DFT results

formula	symmetry	theory	C44 [GPa]	C55 [GPa]	C66 [GPa]
orthorhombic La<sub>2</sub>CrO<sub>5</sub>	Pnma, No. 62	r²SCAN+U	60.4	50.9	62.0